{"compound": "Au₅Ag₂Cu", "space_group": "I4/mmm", "method": "r2SCAN", "unit-cell volume (16 atoms) [Å³]": 267.8}
{"compound": "RbMgBi", "space_group": "P4/nmm", "method": "PBEsol", "unit-cell volume [Å³]": 210.5, "number of atoms in the cell": 6}
{"compound": "Cs2WO2F4", "space_group": "C2/m", "method": "PBEsol", "unit-cell volume [Å³]": 340.4, "number of formula units Z": 2}
{"compound": "WMoN₂", "space_group": "P3m1", "method": "r²SCAN+rVV10", "unit-cell volume [Å³]": 46.48, "number of atoms in the cell": 4, "volume per atom [Å³]": 11.62}
{"compound": "TiRuO₄", "space_group": "P4̄2₁m", "method": "PBE", "unit-cell volume [Å³]": 127.9, "number of formula units Z": 2}
{"compound": "Ca₂YNiGa₃", "space_group": "Imm2", "method": "PBEsol", "unit-cell volume (Z = 2) [Å³]": 304.1}
{"compound": "BaAg₂AlSe₄", "space_group": "I222", "method": "r²SCAN+rVV10", "unit-cell volume (Z = 2) [Å³]": 406.4}
{"compound": "Zr₃Ga₄", "space_group": "Immm", "method": "PBEsol", "unit-cell volume (Z = 2) [Å³]": 255.1}
{"compound": "Ag₂In₂TeS₃", "space_group": "C2", "method": "PET-MAD-S 1.6 (machine-learned potential)", "unit-cell volume (16 atoms) [Å³]": 425.5, "volume per atom [Å³]": 26.59}
{"compound": "AlTaO₄", "space_group": "C2/m", "method": "PBE", "unit-cell volume [Å³]": 288.5, "number of formula units Z": 4}
{"compound": "Ba₄Ir₂O₉", "space_group": "P3̄m1", "method": "r2SCAN", "unit-cell volume (15 atoms) [Å³]": 238.7}
{"compound": "L11 NiCu", "method": "PET-OMat-S (machine-learned potential)", "unit-cell volume (hexagonal axes) [Å³]": 66.99, "number of formula units Z": 3, "volume per atom [Å³]": 11.16}
{"compound": "Hf₂NbGe", "space_group": "P4/mmm", "method": "MS-B86bl", "unit-cell volume [Å³]": 74.66, "number of atoms in the cell": 4}
{"compound": "ScAg2GaS4", "space_group": "I-4", "method": "r2SCAN", "unit-cell volume (16 atoms) [Å³]": 365.7}
{"compound": "MgScInS₄", "space_group": "Imma", "method": "r²SCAN+rVV10", "unit-cell volume (Z = 4) [Å³]": 613.2, "volume per atom [Å³]": 21.90}
{"compound": "Sr₃NiAs₂O₉", "space_group": "P3̄m1", "method": "PBEsol", "unit-cell volume (Z = 1) [Å³]": 169.9}
{"compound": "Os₂WTe₃", "space_group": "P4/mmm", "method": "r2SCAN", "unit-cell volume [Å³]": 140.6, "number of formula units Z": 1}
{"compound": "YPt₃B", "space_group": "Pm3̄m", "method": "PBEsol", "unit-cell volume (5 atoms) [Å³]": 78.65, "volume per atom [Å³]": 15.73}
{"compound": "Mo₂Cr₃C₂", "space_group": "C2/m", "method": "PBEsol", "unit-cell volume (14 atoms) [Å³]": 143.8, "volume per atom [Å³]": 10.27}
{"compound": "Mn₃FeSi₄", "space_group": "R3", "method": "PBE", "unit-cell volume (hexagonal axes, Z = 3) [Å³]": 272.9}
{"compound": "ThPtGe", "space_group": "F4̄3m", "method": "r2SCAN", "unit-cell volume [Å³]": 290.4, "number of atoms in the cell": 12}
{"compound": "Cu2Sb-type MnAlGe", "space_group": "P4/nmm", "method": "PET-OMat-S (machine-learned potential)", "unit-cell volume [Å³]": 89.16, "number of formula units Z": 2, "volume per atom [Å³]": 14.86}
{"compound": "Al₂PAs", "space_group": "P3m1", "method": "PBEsol", "unit-cell volume [Å³]": 173.7, "number of formula units Z": 2}
{"compound": "Ti₂Pd₂NiCuZn₂", "space_group": "P4̄m2", "method": "vdW-DF3-opt1", "unit-cell volume (8 atoms) [Å³]": 109.1, "volume per atom [Å³]": 13.64}